First-principles data

Q: What does r²SCAN-L give for IrCoCu2Al6 [P3m1]?
A: The DOS near EF (about ±0.4 eV) is 0.279 states/eV per atom.

Q: What does GGA-PBEsol give for ZrTeSe [P1] (ordered, space group P1, 54% unlike pairs)?
A: The DOS near EF (about ±0.4 eV) is 0.355 states/eV per atom and the ΔE relative to the Cm configuration is 21.96 meV per atom.

Task: estimate the r²SCAN result for Ag on the Pt site in ScRh2PtB [P2/m] (1 of 6 replaced).
Answer: DOS near EF (about ±0.4 eV) 0.287 states/eV per atom

Q: What does GGA-PBEsol give for Ir6Zn3ZrAl2 [Immm]?
A: The DOS near EF (about ±0.4 eV) is 0.243 states/eV per atom.

Q: What does r²SCAN give for Nb6AlSb [Pm-3] ((1,1) superlattice)?
A: The DOS near EF (about ±0.4 eV) is 1.040 states/eV per atom.

Q: What does GGA-PBEsol give for Sr on the Ba site (site 2 of 3) in Ba3LaTi4O12 [P4/mmm] (1 of 6 replaced)?
A: The DOS near EF (about ±0.4 eV) is 0.186 states/eV per atom.

Task: estimate the DFT-LDA result for Cd on the Zn site (next to 2 Au, 6 Mg and 2 Zn) in Mg3Au2Zn4 [C2/m] (1 of 16 replaced).
Answer: DOS near EF (about ±0.4 eV) 0.257 states/eV per atom

Task: estimate the GGA-PBEsol result for MgV4O10 [Amm2].
Answer: DOS near EF (about ±0.4 eV) 0.232 states/eV per atom, near-EF spin polarization 82.47 % and maximum local spin moment 0.531 Bohr magnetons

Task: estimate the r²SCAN+D3(BJ) result for P substituting for Se (site 2 of 2) in Zr3S3Se2Te [P3m1] (25% P).
Answer: DOS near EF (about ±0.4 eV) 0.212 states/eV per atom

Task: estimate the GGA-PBEsol result for Ta substituting for V in V2GaC [P63/mmc] (6.25% Ta).
Answer: DOS near EF (about ±0.4 eV) 0.554 states/eV per atom

Task: estimate the GGA-PBEsol result for Cu5BiO5 [C2/m].
Answer: DOS near EF (about ±0.4 eV) 0.577 states/eV per atom

Q: What does DFT-LDA give for Sc on the Cu site in Cu3Au-type PtCu3 (1 of 24 replaced)?
A: The DOS near EF (about ±0.4 eV) is 0.341 states/eV per atom.